We ran TASK on rhombohedral CaCdO2 (space group R-3m) and found that its computed excess of the least direct gap over the band gap in TASK is 0.55 eV.
We ran TASK on rock-salt YN (space group Fm-3m) and found that its computed excess of the least direct gap over the band gap in TASK is 0.42 eV.